DFT results

Sr$_{5}$Bi$_{3}$N (I4/mcm, No. 140) by r²SCAN+rVV10 -> ΔE$_{f}$ -1.04 eV per atom
C$_{6}$H$_{18}$Cl$_{2}$N$_{18}$O$_{4}$Zn (P3, No. 143) by r²SCAN+rVV10 -> ΔE$_{f}$ -0.08 eV per atom